Calculated properties

## Ba$_2$HoSbO$_6$ in Fm$\bar{3}$m
r²SCAN results
Ba-site V$_{zz}$: 0.00 ×10²¹ V/m²
Ho-site V$_{zz}$: 0.00 ×10²¹ V/m²
Sb-site V$_{zz}$: 0.00 ×10²¹ V/m²
O-site V$_{zz}$: 6.57 ×10²¹ V/m²
(V$_{xx}$ − V$_{yy}$)/V$_{zz}$ at the O site: 0.00
magnitude of C$_Q$(O): 4.07 MHz

## Y$_2$Ni$_4$CuP$_3$ in P$\bar{4}$m2
r²SCAN results
real part of the dielectric function at 633 nm: -1.8
dielectric loss factor ε″ at 633 nm wavelength: 13

## BeGeAs$_2$ in I$\bar{4}$2d, holes in the valence band
HSE06 with spin–orbit coupling results
largest ratio of power factor to scattering time at 300 K: 7.2 ×10¹⁰ W/(m K² s)
largest ratio of power factor to scattering time at 600 K: 26 ×10¹⁰ W/(m K² s)
largest ratio of power factor to scattering time at 900 K: 54 ×10¹⁰ W/(m K² s)

## UHg2CsI6 in R-3
r2SCAN+U shifted to the HSE06 gap results
theoretical energy difference ΔE (absorption onset minus band gap): 0.02 eV
photon energy at which the direct absorption coefficient reaches 10 μm⁻¹: 1.92 eV
coefficient of direct absorption for 589 nm light: 13 per μm
ideal solar cell efficiency η (thickness L = 0.5 μm, direct absorption): 28.1 %